Task: estimate the r2SCAN result for orthorhombic Sr₂(AsO₄)Br (Pbcm).
Answer: unit cell volume (32 atoms) 568.6 Å³ and volume per atom 17.77 Å³

Q: What does r2SCAN give for orthorhombic SrPtSn (Pnma)?
A: The unit cell volume (12 atoms) is 292.7 Å³.